Calculated properties

With r2SCAN+rVV10, we obtain for NpLiCl6 in C2/m, no. 12 an average QTAIM charge of Li of 0.92 e, an average QTAIM charge of Np of 2.38 e and an average QTAIM charge of Cl of -0.55 e.

Calculations on MgBr2 (0001) [P-3m1] grown on ZrMo2O8 (20-1) [C2/c] with r2SCAN+rVV10 yield a W_sep of 0.18 J m⁻², a shortest nearest-neighbour distance across the interface of 3.04 Å and an interface dipole of -0.05 eV.

With GAM, we obtain for SnCd2Sr3Ge in C2/c, no. 15 (remark: doubtful: it includes the strain energy of another functional's geometry) a total energy with respect to the Imm2-ordered phase of -2.311 meV per atom.

With r2SCAN, we obtain for RhNiCoCr in Pmmm, no. 47 a small-sphere absorption in water over the 400–700 nm range of 7.8 μm²/μm³ and a small-sphere absorption in water over the 700–1350 nm range of 2.9 μm²/μm³.